We ran r²SCAN+rVV10 on a NiAl(110)/Mo<sub>2</sub>N(101) stack (remark: this method failed its lab check) and found that its work of separation is 3.09 J/m², its work of adhesion (at most twice the metal's surface energy) is 3.09 J/m² and its contact angle is 57 degrees.
We ran r²SCAN+rVV10 on Cmcm CaSO4(010) on P21/c LaVO4(001) and found that its work of separation is 0.819 J/m², its shortest distance across is 2.31 Å and its interface dipole is -0.271 eV.
We ran r²SCAN+rVV10 on a film of PbTiO<sub>3</sub>(100) [P4mm] on Si<sub>3</sub>Ge(210) [P-4m2] [diamond structure (310)] and found that its work of separation is 1.34 J/m², its shortest distance across is 1.68 Å and its interface dipole is -1.10 eV.
We ran r²SCAN+rVV10 on a film of ErMg(111) [Pm-3m] on ThIr<sub>5</sub>(0001) [P6/mmm] and found that its work of separation is 6.46 J/m², its shortest distance across is 2.72 Å and its contact potential is -2.63 eV.
When a film of Ru(10-10) [P6<sub>3</sub>/mmc] on SrBi<sub>2</sub>Ta<sub>2</sub>O<sub>9</sub>(110) [Cmc2<sub>1</sub>] is calculated with r²SCAN+rVV10 (remark: this method failed a lab check: work of separation), the work of separation is 1.60 J/m².
When Im-3m W(110) on Cmcm Pd3S(110) is calculated with r²SCAN+rVV10, the work of separation is 4.00 J/m², the shortest distance across is 2.37 Å and the contact potential is -0.590 eV.
We ran r²SCAN+rVV10 on P63/mmc Be(10-10) on P43212 ZnP2(001) (remark: this method failed a lab check: work of separation) and found that its work of separation is 1.28 J/m².
We ran r²SCAN+rVV10 on Pnma TiB(001) on Pnma NiSi(111) and found that its work of separation is 4.31 J/m² and its shortest distance across is 1.86 Å.